Task: estimate the r2SCAN result for AgAlSiS<sub>4</sub> (space group I-4).
Answer: Froehlich coupling parameter of the electron polaron 0.802, binding energy of the electron polaron 34 meV, polaron mass for electrons 0.43 m_e, Fröhlich coupling constant α for holes 1.82, binding energy of the hole polaron 77 meV and mean energy of the longitudinal polar phonons 41 meV

Q: What does PET-OMAD-S (machine-learned potential) give for Mg<sub>5</sub>Zn (space group Amm2) (+2% (100) biaxial strain)?
A: The atomic volume is 21.2 Å^3/atom.

Q: What does r2SCAN+rVV10 give for C<sub>8</sub>H<sub>12</sub>N<sub>6</sub>O<sub>6</sub> (space group P2<sub>1</sub>/c)?
A: The effective mass of electrons is 4.90 m_e.

Task: estimate the r2SCAN + spin-orbit coupling result for TiV<sub>4</sub>Si<sub>3</sub> (space group I4/mcm).
Answer: V orbital moment for magnetization along the c axis -0.009 Bohr magnetons and μ<sub>orb</sub> of V (spins ∥ a) -0.009 Bohr magnetons

Task: estimate the r2SCAN result for Al<sub>4</sub>SnO<sub>7</sub> (space group Pmn2<sub>1</sub>).
Answer: G-modulus 37.4 GPa, Young's modulus E 91.0 GPa, Poisson's coefficient ν 0.22, density 3.46 g/cm3, bulk modulus 51.7 GPa and elastic anisotropy (universal index) 0.60

Q: What does r2SCAN give for the (10-10) KN<sub>3</sub> surface (space group R-3m) (t<sub>film</sub> = 10.7 Å)?
A: The surface ionisation energy is 3.93 eV.

Task: estimate the r2SCAN+U result for NiB<sub>4</sub>O<sub>7</sub> (space group Cmcm).
Answer: mean Ni on-site force constant 229 N/m, mean B on-site force constant 500 N/m and mean O on-site force constant 433 N/m

Q: What does r2SCAN+rVV10 give for the Mössbauer hyperfine parameters of 99Ru in La<sub>12</sub>Co<sub>5</sub>Ru (space group C2/m)?
A: The δ(Ru) relative to metallic Ru is 0.42 mm/s, the Mössbauer quadrupole coupling of ruthenium is -0.14 mm/s, the main component V<sub>zz</sub> of the EFG tensor at Ru is -1.87 ×10²¹ V/m² and the η<sub>Q</sub>(Ru) is 0.13.

Q: What does r2SCAN give for LaAg3Ga3 (space group P21/m)?
A: The formation energy is -0.33 eV/atom.

Task: estimate the r2SCAN result for LaAu<sub>2</sub>Sb (space group Pmmn).
Answer: stiffness coefficient c<sub>11</sub> 125 GPa, stiffness coefficient c<sub>12</sub> 72.1 GPa, stiffness coefficient c<sub>13</sub> 74.3 GPa, stiffness coefficient c<sub>22</sub> 84.8 GPa, stiffness coefficient c<sub>23</sub> 73.4 GPa and stiffness coefficient c<sub>33</sub> 67.3 GPa

Q: What does r2SCAN give for Ti<sub>3</sub>CAsN (space group P-3m1)?
A: The main component V<sub>zz</sub> of the EFG tensor at C is 0.36 ×10²¹ V/m², the η<sub>Q</sub>(C) is 0.00, the main component V<sub>zz</sub> of the EFG tensor at As is -9.71 ×10²¹ V/m², the η<sub>Q</sub>(As) is 0.00, the magnitude of the As quadrupole coupling constant is 73.0 MHz and the position of the highest-frequency peak in the arsenic NQR spectrum is 36.5 MHz.

Q: What does vdW-DF-cx give for Sr<sub>2</sub>PdAg (space group R3m)?
A: The mean density of states in a window of roughly ±0.2 eV centred on E<sub>F</sub> is 0.611 states/eV per atom and the average electron speed at the Fermi level is 4.806 10⁵ m/s.